Computed values

Q: What does r2SCAN+U shifted to the HSE06 gap give for rhombohedral U4Rb3O12 in R-3m, no. 166?
A: The n⊥c (λ = 589 nm) is 2.11 and the index of refraction for c-polarized light (589 nm) is 2.10.

Task: estimate the r2SCAN result for tetragonal HfGeSe in P4/nmm, no. 129.
Answer: CIE L* 70, CIELAB red-green coordinate a* -2, yellowness (b*) -2 and CIELAB chroma C* 3